Computed values

| Crystal | Symmetry | Theory | Remark | Formation energy referenced to the Fm-3m phases of LiH and LiI [meV atom⁻¹] |
|---|---|---|---|---|
| Li4HI3 | Pm-3m | LDA | doubtful: the cell and its end members may not have kept one structure | 175.6 |